DFT (r2SCAN) predicts that HfZrAu2Ge4 (space group P4mm) has a N(E_F) including spin-orbit coupling of 0.39 per eV per atom.
DFT (r2SCAN) predicts that Sr2IrPdIn4 (space group Amm2) has a N(E_F) including spin-orbit coupling of 0.43 per eV per atom.
DFT (r2SCAN) predicts that Sc2PtAuGa4 (space group Amm2) has a N(E_F) including spin-orbit coupling of 0.24 per eV per atom.
DFT (r2SCAN) gives TiTa4Nb3 (space group Pmmm) a N(E_F) including spin-orbit coupling of 1.36 per eV per atom and a cohesive energy E_c including the spin-orbit interaction of 6.70 eV atom⁻¹.
r2SCAN+rVV10 gives MgMo6Te6 (space group C2/m) a N(E_F) including spin-orbit coupling of 0.15 per eV per atom.
DFT (r2SCAN) gives La2AgAu (space group Pm) a N(E_F) including spin-orbit coupling of 0.67 per eV per atom.
DFT (r2SCAN) gives BaPtZn (space group P-6m2) a N(E_F) including spin-orbit coupling of 0.29 per eV per atom.
DFT (r2SCAN) predicts that Mn2NiPt8 (space group C2/m) has a N(E_F) including spin-orbit coupling of 0.84 per eV per atom and a cohesive energy E_c including the spin-orbit interaction of 5.06 eV atom⁻¹.